Calculated properties

We ran PBEsol + SOC on CaAuSn [Imm2, no. 44] and found that its intraband plasma frequency Ω_p is 3.4 eV, its root mean square electron velocity on the Fermi surface is 0.59 ×10⁶ m/s, its logarithmic average phonon frequency ω_log is 9.5 meV, its α²F(ω)/ω-weighted RMS phonon energy is 13 meV, its λ⟨ω²⟩ is 43 meV² and its energy below which phonons contribute 50% of the EPC constant λ is 8.3 meV.